Q: What does PET-OMAD-S (machine-learned potential) give for CdZnS2 in R3m?
A: The unit cell volume (hexagonal axes) is 262.7 Å³, the number of formula units Z is 3 and the volume per atom is 21.89 Å³.

Task: estimate the PBE result for NaSb2 in C2/m.
Answer: unit cell volume (Z = 4) 400.8 Å³ and volume per atom 33.40 Å³

Task: estimate the r²SCAN+U+rVV10 result for Co(N2H5)2(SO4)2 in P-1.
Answer: cell volume (Z = 1) 209.8 Å³

Task: estimate the PET-MAD-S 1.6 (machine-learned potential) result for Ti2As2TeSe in Imm2.
Answer: unit cell volume 233.0 Å³ and number of formula units Z 2

Q: What does rSCAN give for CaY2InC in P4/mmm?
A: The cell volume V (Z = 1) is 121.9 Å³.

Q: What does HSE06 give for K3Ta3O6(BO3)2 in P-62m?
A: The volume of the conventional unit cell (Z = 1) is 261.6 Å³.

Task: estimate the r2SCAN result for TbMg2 Laves phase.
Answer: volume of the unit cell 311.8 Å³ and number of formula units Z 4

Q: What does PET-OMAD-S+D3(BJ) (machine-learned potential) give for Cd3HgTe4 in P3m1?
A: The unit cell volume is 264.5 Å³ and the number of formula units Z is 1.

Q: What does PET-OMAD-S+D3(BJ) (machine-learned potential) give for HfZrSSe3 in P3m1?
A: The volume of the conventional unit cell is 131.9 Å³ and the number of atoms in the cell is 6.

Task: estimate the r²SCAN+SOC result for Cs2K2Mg4Sb3As in I4mm.
Answer: unit cell volume 807.4 Å³ and number of formula units Z 2

Q: What does r²SCAN+rVV10 give for Ba12Pd5Au in C2/m?
A: The volume of the unit cell (Z = 2) is 1641 Å³.

Q: What does PET-OMat-S (machine-learned potential) give for Y2Pt3RhAl2 in P3m1?
A: The volume of the conventional unit cell (8 atoms) is 150.1 Å³.

Q: What does r2SCAN give for TaPt in Pmma?
A: The unit cell volume (Z = 2) is 64.76 Å³.

Q: What does r²SCAN+rVV10 give for CdGeN2 in Pna2_1?
A: The unit-cell volume is 208.8 Å³, the number of formula units Z is 4 and the volume per atom is 13.05 Å³.

Task: estimate the HSE06 result for Co2FeSi in Fm-3m.
Answer: conventional cell volume (Z = 4) 177.1 Å³

Task: estimate the MACE-MPA-0 (machine-learned potential) result for AlSiP3 in Pnma.
Answer: unit cell volume (Z = 4) 363.4 Å³

Q: What does PBE give for Cs2PdP2 in Cmcm?
A: The conventional cell volume (Z = 4) is 662.0 Å³.

Task: estimate the r2SCAN result for MgAg6Al2 in Immm.
Answer: unit cell volume (18 atoms) 301.0 Å³

Task: estimate the r2SCAN result for La3Co4Si4 in I-43m.
Answer: unit cell volume (22 atoms) 390.7 Å³

Task: estimate the r2SCAN result for alpha-Sr2CrO4 in I4/mmm.
Answer: cell volume 179.9 Å³, number of atoms in the cell 14 and volume per atom 12.85 Å³

Task: estimate the PBEsol result for Co6BSnPb in P4/nmm.
Answer: conventional cell volume (18 atoms) 212.5 Å³ and volume per atom 11.80 Å³

Q: What does r2SCAN give for MgMoN2 in P63/mmc?
A: The unit cell volume is 77.12 Å³ and the number of formula units Z is 2.

Q: What does r2SCAN give for LiSe8 in Cm?
A: The volume of the conventional unit cell is 553.4 Å³ and the number of formula units Z is 2.

Q: What does HSE06+D3 give for KCdInAs2 in Pnma?
A: The cell volume V (Z = 4) is 530.2 Å³.

Task: estimate the TPSS result for beta-HgS.
Answer: unit cell volume (8 atoms) 217.2 Å³ and volume per atom 27.14 Å³

Q: What does r2SCAN give for TaNb14Ga in P4/mmm?
A: The volume of the conventional unit cell (16 atoms) is 286.1 Å³.

Task: estimate the r2SCAN result for Ba2Bi3F13 in I4mm.
Answer: unit cell volume 535.3 Å³ and number of atoms in the cell 36

Task: estimate the PBE+D3(BJ) result for Al2B4N5As in Amm2.
Answer: unit-cell volume 307.4 Å³ and number of formula units Z 2

Q: What does r2SCAN give for LiEuB3S6 in Cc?
A: The unit cell volume (44 atoms) is 907.3 Å³.

Q: What does HSE06 give for NaBO2 in P2_1/c?
A: The unit cell volume (Z = 4) is 210.4 Å³ and the volume per atom is 13.15 Å³.

Q: What does r²SCAN+D3(BJ)-ATM give for ZrPtS2Se2 in P2/m?
A: The volume of the unit cell is 135.7 Å³ and the number of formula units Z is 1.

Task: estimate the r2SCAN result for Pb2ZnSe2Te in P-3m1.
Answer: volume of the unit cell 163.3 Å³ and number of atoms in the cell 6